K2AuAs in Cmcm
functional: r2SCAN+rVV10
unit-cell volume: 457.9 Å³
number of atoms in the cell: 16

CuS in F-43m
functional: WC
unit-cell volume (8 atoms): 136.7 Å³

WAlCN in P6₃mc
functional: r2SCAN
unit-cell volume (Z = 2): 75.12 Å³
volume per atom: 9.390 Å³

Ni2SnCuIn2 in P-6m2
functional: HSE06
unit-cell volume (Z = 1): 103.8 Å³
volume per atom: 17.31 Å³

VFeBi in F4̄3m
functional: r2SCAN+rVV10
unit-cell volume (12 atoms): 203.3 Å³
volume per atom: 16.94 Å³

CoNi3Si4 in Pm
functional: PBEsol
unit-cell volume (Z = 1): 93.77 Å³

HgF in I4/mmm
functional: PET-MAD (a learned potential that was trained on r2SCAN), at its own relaxed structure and not DFT's
unit-cell volume: 149.6 Å³
number of atoms in the cell: 8

PbMg₂F₆ in P4/mmm
functional: HSE06
unit-cell volume: 124.6 Å³
number of formula units Z: 1

Li2DyYS4 in P2/m
functional: r2SCAN
unit-cell volume: 163.1 Å³
number of formula units Z: 1

Cd3SeSTe in C2221
functional: PBEsol
unit-cell volume (24 atoms): 690.8 Å³

La₄Ir₂Au₅ in P2/m
functional: r2SCAN
unit-cell volume (Z = 1): 269.6 Å³

PtIn₈O₈ in Fm3̄m
functional: r2SCAN
unit-cell volume: 1079 Å³
number of formula units Z: 4